{"formula": "a-SnSiMgOx (Sn:Si:Mg = 66:20:14)", "xc": "r2SCAN+rVV10", "remark": "a learned potential made the glass", "high-frequency relative permittivity (ε_∞)": 3.61, "ε_s": 11.2}
{"formula": "amorphous Si0.4N0.4O0.2", "case": "Re(Si) center", "xc": "hybrid DFT (HSE06)", "remark": "this method missed its lab check in oxides; a learned potential made the glass", "trap level σ over sites (vertical transition +1 → 0, energies from E_v) [eV]": 0.52, "trap level σ over sites (vertical transition 0 → +1, energies from E_v) [eV]": 0.39, "trap level σ over sites (vertical transition 0 → -1, energies from E_v) [eV]": 0.42, "trap level σ over sites (vertical transition -1 → 0, energies from E_v) [eV]": 0.91}
{"formula": "Sc2CrAuC", "sg": "P4/mmm", "case": "at 4 GPa", "xc": "DFT (r2SCAN)", "average DOS within approximately ±0.2 eV of the Fermi level [states/eV per atom]": 0.391, "spin polarisation in the vicinity of the Fermi level [%]": 26.84}
{"formula": "FeRh3Ir4", "sg": "C2/m", "xc": "DFT (r2SCAN)", "DOS at the Fermi level [per eV per atom]": 0.98}
{"formula": "ordered Mg0.5Cd0.5O", "sg": "Pmmn", "case": "(010) surface plane, 9.0 Å film", "xc": "HISS", "calculated E_g [eV]": 3.55}
{"formula": "MgPd7As2", "sg": "I4/mmm", "xc": "DFT (r2SCAN)", "ρ_a(300 K) [uOhm cm]": 15, "c-axis resistivity at 300 K [uOhm cm]": 12}
{"formula": "AgPAsN", "sg": "P1", "xc": "rMS-RPBEl", "remark": "doubtful: the gap is so narrow that the bands may be crossed or inverted", "calculated E_g [eV]": 0.05}
{"formula": "Sr4Fe3MoO12", "sg": "P4/mmm", "xc": "r2SCAN+U", "remark": "has imaginary modes; without LO-TO splitting", "top zone-centre optical mode [cm⁻¹]": 866}
{"formula": "ordered ZnSe0.875S0.125", "sg": "F-43m", "case": "(110) surface plane, outermost layer Zn4Se3S, subsurface Zn4Se4, from the bulk band edges", "xc": "hybrid DFT (HSE06)", "VBM depth below vacuum [eV]": 6.30}
{"formula": "SeOH2", "sg": "Pca21", "xc": "HSE06+BSE", "electron–hole binding energy of the lowest direct excitonic state [eV]": 0.827, "refractive index at λ = 589 nm from the Bethe–Salpeter equation": 2.229}
{"formula": "Ba8SnGe2", "sg": "C2/m", "case": "119Sn Mössbauer spectrum", "xc": "DFT (r2SCAN)", "Sn IS vs. CaSnO3 or SnO2 [mm/s]": 2.04}
{"formula": "BaSrGaGeN", "sg": "P21/m", "case": "free carriers (electrons)", "xc": "HSE06 with spin–orbit coupling", "thermopower at 300 K for a doping level of 1e+18 cm⁻³ [uV/K]": -482, "thermopower at 300 K for a doping level of 1e+19 cm⁻³ [uV/K]": -288, "thermopower at 300 K for a doping level of 1e+20 cm⁻³ [uV/K]": -116, "thermopower at 300 K for a doping level of 1e+21 cm⁻³ [uV/K]": -27}